Mg$_2$SnO$_4$ (magnesium orthostannate) (Imma) was studied in SevenNet-l3i5 (machine-learned potential), where its V/N equals 12 Å³ per atom.